Computed values

orthorhombic Al4 Ru1 Sc1 in Pmma / r2SCAN meta-GGA / energy above hull: 103 meV/atom / cohesive energy: 4.66 eV/atom / states at Fermi level: 0.31 per eV per atom / unenhanced Sommerfeld coefficient: 4.38 mJ/(mol K²) / density: 4.12 g/cm³
Sr2Ir3InGa4 in P-4m2 / r2SCAN meta-GGA / energy above hull: 114 meV/atom / cohesive energy: 4.41 eV/atom / states at Fermi level: 0.46 per eV per atom / unenhanced Sommerfeld coefficient: 10.7 mJ/(mol K²) / density: 9.52 g/cm³ / formation energy with spin-orbit coupling: -0.519 eV/atom
rhombohedral Au2 Bi1 Si1 in R-3m / r2SCAN meta-GGA / energy above hull: 94 meV/atom / cohesive energy: 3.37 eV/atom / states at Fermi level: 0.39 per eV per atom / unenhanced Sommerfeld coefficient: 3.68 mJ/(mol K²) / density: 12.41 g/cm³ / formation energy with spin-orbit coupling: 0.087 eV/atom
cubic Dy6 Zn23 in Fm-3m / r2SCAN meta-GGA / energy above hull: 18 meV/atom / states at Fermi level: 0.31 per eV per atom / unenhanced Sommerfeld coefficient: 21.5 mJ/(mol K²) / density: 8.37 g/cm³
orthorhombic Ca3 In3 Zn8 in Immm / r2SCAN meta-GGA / energy above hull: 58 meV/atom / cohesive energy: 2.11 eV/atom / states at Fermi level: 0.38 per eV per atom / unenhanced Sommerfeld coefficient: 12.7 mJ/(mol K²) / density: 5.78 g/cm³
Sr2MgRh4Sn3 in P-4m2 / r2SCAN meta-GGA / energy above hull: 34 meV/atom / cohesive energy: 4.34 eV/atom / states at Fermi level: 0.43 per eV per atom / unenhanced Sommerfeld coefficient: 10.0 mJ/(mol K²) / density: 7.37 g/cm³ / formation energy with spin-orbit coupling: -0.654 eV/atom
Zr2Zn3Ga3 in Pmmm / r2SCAN meta-GGA / energy above hull: 0.0 meV/atom / cohesive energy: 3.55 eV/atom / states at Fermi level: 0.23 per eV per atom / unenhanced Sommerfeld coefficient: 4.40 mJ/(mol K²) / density: 7.43 g/cm³
monoclinic Ca2 Mn1 Si2 in C2/m / r2SCAN meta-GGA / energy above hull: 50 meV/atom / cohesive energy: 3.85 eV/atom / states at Fermi level: 0.29 per eV per atom / unenhanced Sommerfeld coefficient: 3.40 mJ/(mol K²) / density: 2.94 g/cm³
tetragonal Hf1 Mo4 Ta5 in P4/mmm / r2SCAN meta-GGA / energy above hull: 41 meV/atom / cohesive energy: 6.99 eV/atom / states at Fermi level: 0.91 per eV per atom / unenhanced Sommerfeld coefficient: 21.3 mJ/(mol K²) / density: 14.07 g/cm³ / formation energy with spin-orbit coupling: -0.131 eV/atom
orthorhombic Al1 Au1 Pr1 in Pnma / r2SCAN meta-GGA (remark: 4f levels left out) / energy above hull: 0.0 meV/atom / states at Fermi level: 0.75 per eV per atom / unenhanced Sommerfeld coefficient: 5.31 mJ/(mol K²) / density: 8.94 g/cm³ / formation energy with spin-orbit coupling: -0.801 eV/atom
tetragonal As3 Ca2 Ni4 Zn1 in P-4m2 / r2SCAN meta-GGA / energy above hull: 30 meV/atom / cohesive energy: 3.96 eV/atom / states at Fermi level: 0.56 per eV per atom / unenhanced Sommerfeld coefficient: 13.2 mJ/(mol K²) / density: 6.33 g/cm³
orthorhombic Ba1 S2 Se1 V1 in Amm2 / r2SCAN meta-GGA / energy above hull: 54 meV/atom / cohesive energy: 4.60 eV/atom / states at Fermi level: 0.42 per eV per atom / unenhanced Sommerfeld coefficient: 4.95 mJ/(mol K²) / density: 4.69 g/cm³
orthorhombic Cu2 Si1 Sn1 Te4 in Fmm2 / r²SCAN+rVV10 / energy above hull: 114 meV/atom / cohesive energy: 3.36 eV/atom / states at Fermi level: 0.015 per eV per atom / unenhanced Sommerfeld coefficient: 0.32 mJ/(mol K²) / density: 5.74 g/cm³ / formation energy with spin-orbit coupling: -0.034 eV/atom
Sc2ZrIr2 in P-3m1 / r2SCAN meta-GGA / energy above hull: 37 meV/atom / cohesive energy: 6.51 eV/atom / states at Fermi level: 0.53 per eV per atom / unenhanced Sommerfeld coefficient: 6.20 mJ/(mol K²) / density: 9.44 g/cm³ / formation energy with spin-orbit coupling: -0.907 eV/atom
orthorhombic Ga6 Mg1 Zn6 in Immm / r2SCAN meta-GGA / energy above hull: 97 meV/atom / cohesive energy: 2.07 eV/atom / states at Fermi level: 0.28 per eV per atom / unenhanced Sommerfeld coefficient: 8.7 mJ/(mol K²) / density: 6.44 g/cm³
Sc2ZrAl6 in P6/mmm / r2SCAN meta-GGA / energy above hull: 51 meV/atom / cohesive energy: 4.43 eV/atom / states at Fermi level: 0.30 per eV per atom / unenhanced Sommerfeld coefficient: 6.48 mJ/(mol K²) / density: 3.50 g/cm³
cubic S8 Sc6 Y1 in Fm-3m / r2SCAN meta-GGA / energy above hull: 28 meV/atom / cohesive energy: 5.64 eV/atom / states at Fermi level: 0.38 per eV per atom / unenhanced Sommerfeld coefficient: 13.3 mJ/(mol K²) / density: 3.57 g/cm³
LaMg4Ir2 in P42/mnm / r2SCAN meta-GGA / energy above hull: 43 meV/atom / cohesive energy: 4.01 eV/atom / states at Fermi level: 0.33 per eV per atom / unenhanced Sommerfeld coefficient: 5.39 mJ/(mol K²) / density: 7.23 g/cm³ / formation energy with spin-orbit coupling: -0.419 eV/atom
Ta4NbRh in Cmmm / r2SCAN meta-GGA / energy above hull: 9 meV/atom / cohesive energy: 7.53 eV/atom / states at Fermi level: 0.53 per eV per atom / unenhanced Sommerfeld coefficient: 7.50 mJ/(mol K²) / density: 14.86 g/cm³ / formation energy with spin-orbit coupling: -0.250 eV/atom
Ag3Zn13 in Amm2 / r2SCAN meta-GGA / energy above hull: 48 meV/atom / cohesive energy: 1.72 eV/atom / states at Fermi level: 0.30 per eV per atom / unenhanced Sommerfeld coefficient: 11.4 mJ/(mol K²) / density: 8.26 g/cm³
YScIn in I4mm / r2SCAN meta-GGA / energy above hull: 99 meV/atom / cohesive energy: 3.92 eV/atom / states at Fermi level: 0.51 per eV per atom / unenhanced Sommerfeld coefficient: 3.63 mJ/(mol K²) / density: 5.27 g/cm³
rhombohedral In1 Pb1 Rh3 S2 in R-3m / r2SCAN meta-GGA / energy above hull: 23 meV/atom / cohesive energy: 4.47 eV/atom / states at Fermi level: 0.23 per eV per atom / unenhanced Sommerfeld coefficient: 3.78 mJ/(mol K²) / density: 8.97 g/cm³ / formation energy with spin-orbit coupling: -0.537 eV/atom
hexagonal Co2 Ga5 in P6_3/mmc / r2SCAN meta-GGA / energy above hull: 65 meV/atom / cohesive energy: 3.51 eV/atom / states at Fermi level: 0.12 per eV per atom / unenhanced Sommerfeld coefficient: 1.96 mJ/(mol K²) / density: 8.06 g/cm³
rhombohedral Au1 Pt8 Y3 in R3m / r2SCAN meta-GGA / energy above hull: 15 meV/atom / cohesive energy: 6.13 eV/atom / states at Fermi level: 0.49 per eV per atom / unenhanced Sommerfeld coefficient: 13.9 mJ/(mol K²) / density: 15.32 g/cm³ / formation energy with spin-orbit coupling: -1.001 eV/atom